Computed values

Q: What does r²SCAN give for Sr2Rh3Sn4 (Fmmm)?
A: The ratio of absorption cross-section to particle volume for a small sphere suspended in water at wavelengths of 400 to 700 nm is 18 μm²/μm³ and the ratio of absorption cross-section to particle volume for a small sphere suspended in water at wavelengths of 700 to 1350 nm is 5.7 μm²/μm³.

Task: estimate the r²SCAN result for FePt2Cu (Pmmm, orthorhombic).
Answer: ratio of absorption cross-section to particle volume for a small sphere suspended in water at wavelengths of 400 to 700 nm 11 μm²/μm³ and ratio of absorption cross-section to particle volume for a small sphere suspended in water at wavelengths of 700 to 1350 nm 4.6 μm²/μm³

Task: estimate the r²SCAN result for Sc4Pt2Au (R-3m, rhombohedral).
Answer: ratio of absorption cross-section to particle volume for a small sphere suspended in water at wavelengths of 400 to 700 nm 26 μm²/μm³ and ratio of absorption cross-section to particle volume for a small sphere suspended in water at wavelengths of 700 to 1350 nm 6.1 μm²/μm³

Task: estimate the r²SCAN result for HfPd (Cmcm).
Answer: ratio of absorption cross-section to particle volume for a small sphere suspended in water at wavelengths of 400 to 700 nm 19 μm²/μm³ and ratio of absorption cross-section to particle volume for a small sphere suspended in water at wavelengths of 700 to 1350 nm 4.7 μm²/μm³